Simulation summary

With r²SCAN+U, we obtain for TlNpF5 in Immm, no. 71 a total magnetic moment of 0.00 μB/formula unit.
With r²SCAN+rVV10, we obtain for La3AgSiS7 in P6_3, no. 173 a total magnetic moment of 0.00 μB/formula unit.